Calculations on Ga4Pd3Y (space group P4/mmm) with HSE06 yield a volume of the unit cell (Z = 1) of 145.6 Å³.
Calculations on Cu2S2Se2SiZn (space group Pmn2_1) with r²SCAN yield a volume of the unit cell of 311.4 Å³ and a number of formula units Z of 2.
Calculations on TiW3 (space group P4/mmm) with HISS yield a cell volume V of 62.60 Å³ and a number of atoms in the cell of 4.
With PBE+D3(BJ), we obtain for AsBGaN (space group P-6m2) a unit cell volume (Z = 1) of 67.21 Å³.
Calculations on HSi3Y5 (space group P6_3/mcm) with r²SCAN yield a conventional cell volume (18 atoms) of 389.3 Å³ and a volume per atom of 21.63 Å³.
Calculations on AgPd2Y (space group Fm-3m) with r²SCAN yield a cell volume (Z = 4) of 294.6 Å³.
Calculations on LiNa2Sb (space group P6_3/mmc) with r2SCANh yield a unit cell volume of 205.0 Å³ and a number of formula units Z of 2.
With PET-OMat-S (machine-learned potential), we obtain for Fe2Co5Pd5 (space group C2/m) a conventional cell volume of 314.5 Å³ and a number of atoms in the cell of 24.
With r²SCAN, we obtain for F3LiMn (space group R3c) a conventional cell volume (hexagonal axes, Z = 6) of 327.0 Å³.
With r2SCAN+rVV10, we obtain for CsNaTl2Br8 (space group I-4) a volume of the conventional unit cell of 860.4 Å³ and a number of atoms in the cell of 24.
Calculations on BiBr2CuTe (space group R3m) with HSEsol yield a unit cell volume (hexagonal axes, Z = 3) of 452.2 Å³.
Calculations on O'3-NaNiO2 (space group C2/m) with rev-vdW-DF2 yield a volume of the conventional unit cell of 79.84 Å³ and a number of atoms in the cell of 8.
With r²SCAN, we obtain for Sr2VReO6 (space group I4/mmm) a unit cell volume of 240.0 Å³ and a number of atoms in the cell of 20.
With r2SCAN+SOC, we obtain for Cd3MgSe4 (space group Pmm2) a cell volume V of 225.3 Å³ and a number of formula units Z of 1.
With SCAN, we obtain for LiVOsSn (space group F-43m) a unit cell volume (Z = 4) of 231.4 Å³.
With MACE-MPA-0 (machine-learned potential), we obtain for AlHgInO4 (space group R3m) a unit cell volume (hexagonal axes, Z = 3) of 271.9 Å³.
Calculations on AlCo3Fe4 (space group R-3m) with PBE yield a volume of the unit cell (hexagonal axes, 24 atoms) of 277.0 Å³.
Calculations on RaSSrTe (space group R3m) with r2SCAN+rVV10 yield a cell volume V (hexagonal axes) of 434.6 Å³ and a number of atoms in the cell of 12.
With r²SCAN, we obtain for BiO4Sc (space group P4/m) a volume of the unit cell of 388.8 Å³ and a number of atoms in the cell of 24.
With PBEsol, we obtain for AsB2In2N2P (space group Pm) a cell volume V of 113.9 Å³ and a number of formula units Z of 1.
Calculations on MgIn2Se2Te2 (space group C2) with PET-OMat-S (machine-learned potential) yield a unit cell volume of 466.6 Å³ and a number of atoms in the cell of 14.
Calculations on Cs2F5OV (space group I4mm) with PBEsol yield a unit cell volume of 355.1 Å³ and a number of formula units Z of 2.
Calculations on K4FeTe3 (space group P213) with r²SCAN yield a conventional cell volume (Z = 4) of 1242 Å³ and a volume per atom of 38.80 Å³.
With EAM (force field), we obtain for Mo (space group Fm-3m) a unit cell volume of 69.90 Å³ and a number of atoms in the cell of 4.